## Ga₂TeSe, two-dimensional (2D) nanosheet, 2L, θ = 180°, Se atop Ga
PET-MAD-S 1.6+D3(BJ) (machine-learned potential) results
interlayer binding energy of the bilayer: 0.287 J m⁻²

## ZrTiAg8 (C2/m)
MS-B86bl results
E_f: -0.03 eV per atom